Simulation summary

ordered Hg0.75Zn0.25S [P-43m], mercury vacancy by HSE06 (remark: further charges may be stable) => (2+/4+) thermodynamic transition level above the valence band edge 0.42 eV, (2+/4+) thermodynamic transition level below the conduction band edge 0.62 eV, (2-/2+) thermodynamic transition level above the valence band edge 0.65 eV, (2-/2+) thermodynamic transition level below the conduction band edge 0.39 eV
PtY2GeSi [C2/m] by HSE06 => calculated electronic band gap 0.00 eV
Ir2AgO6 [P-31m] by r²SCAN => Curie–Weiss temperature 60 K
Ga4Zn3NiSr2 [P-4m2] by r²SCAN => Sr-site Vzz 1.02 ×10²¹ V/m², ηQ(Sr) 0.72, absolute value of the nuclear quadrupole coupling constant of strontium 7.52 MHz, Sr NQR frequency ν_NQR (highest line) 1.20 MHz, Ni-site Vzz 0.01 ×10²¹ V/m²
Sn5Y2 [Pmmn] by r²SCAN => energy below which phonons contribute half of the electrical resistivity at 77 K 12 meV
ZnAg2Ca2 [Immm], neutral calcium vacancy, Ca-rich by r²SCAN => E_form 1.89 eV
TiBaN2 [P4/nmm] by optPBE-vdW => elastic tensor component C33 132.2 GPa, elastic tensor component C44 35.94 GPa, polycrystalline Poisson's ratio ν (Hill average) 0.305, polycrystalline longitudinal elastic wave velocity vl 5.554 km s⁻¹, vt (polycrystal) 2.942 km s⁻¹, θD^el 386.8 K
NbFeNi [Imma] by r²SCAN => elastic shear modulus 82.0 GPa, Young's modulus E 215 GPa, Poisson's coefficient ν 0.31, mass per unit volume 8.71 g/cm3, bulk modulus 190 GPa, universal anisotropic index 0.34
amorphous hafnium tantalum titanium oxide (Hf0.66Ta0.28Ti0.06O2.14) by r2SCAN with HSE06's shift (remark: a learned potential made the glass) => calculated band gap energy by the Tauc method 4.643 eV, refractive index at 633 nm 2.105
PuCoNiO6 [P-31c] by r2SCAN+U => average atomic basin volume of nickel from Bader analysis 8.9 Å^3, average atomic basin volume of cobalt from Bader analysis 7.1 Å^3, average atomic basin volume of plutonium from Bader analysis 12.9 Å^3, average atomic basin volume of oxygen from Bader analysis 11.3 Å^3
Cu2GeO3 [Imm2], holes by HSE06 with spin–orbit coupling => Seebeck coefficient (1e+18 cm⁻³ doping, 900 K) 755 μV/K, Seebeck coefficient (1e+19 cm⁻³ doping, 900 K) 631 μV/K, Seebeck coefficient (1e+20 cm⁻³ doping, 900 K) 435 μV/K, Seebeck coefficient (1e+21 cm⁻³ doping, 900 K) 243 μV/K
Ni6RhGe [C2/m] by r²SCAN => density of states at the Fermi energy 1.05 per eV per atom